formula  symmetry  functional  result
Pd₂PtFe₂Mn  C2/m  DFT (PBEsol)  volume of the conventional unit cell (Z = 2) 163.7 Å³
Al₃GaNi₂Sc₃  P6̄  DFT (r2SCAN)  unit cell volume (9 atoms) 147.2 Å³